{"compound": "CaZn2P2", "space_group": "P-3m1", "method": "r²SCAN+D3", "cell volume V [Å³]": 93.10, "number of formula units Z": 1, "volume per atom [Å³]": 18.62}
{"compound": "GdAg7ZnSn3Te4Se8", "space_group": "P1, triclinic", "method": "r2SCAN", "volume of the conventional unit cell [Å³]": 695.8, "number of formula units Z": 1}
{"compound": "MgZn2Se3", "space_group": "Pmm2", "method": "r2SCAN", "cell volume [Å³]": 286.7, "number of formula units Z": 2}
{"compound": "NbV2Ir5", "space_group": "Amm2, orthorhombic", "method": "PBEsol", "unit cell volume (16 atoms) [Å³]": 225.3, "volume per atom [Å³]": 14.08}
{"compound": "CaTlSeI", "space_group": "R3m, rhombohedral", "method": "rVV10", "volume of the unit cell (hexagonal axes, Z = 3) [Å³]": 409.3, "volume per atom [Å³]": 34.11}
{"compound": "MgSc2GeO6", "space_group": "P4/mmm, tetragonal", "method": "PBEsol", "cell volume V [Å³]": 101.7, "number of formula units Z": 1, "volume per atom [Å³]": 10.17}
{"compound": "FeCo2Ni2", "space_group": "R-3m, rhombohedral", "method": "PET-OMat-S (machine-learned potential)", "conventional cell volume (hexagonal axes, 15 atoms) [Å³]": 164.5}
{"compound": "Si7C", "space_group": "P-43m, cubic", "method": "Tersoff (force field)", "cell volume (Z = 1) [Å³]": 135.3, "volume per atom [Å³]": 16.91}